Simulation summary

crystal & space group & functional & Mn²⁺ luminescence energy from r2SCAN+U [eV] \\
\hline
Mg3ZnO4 & I4/mmm & r2SCAN+U, scaled to measurement & 1.70 \\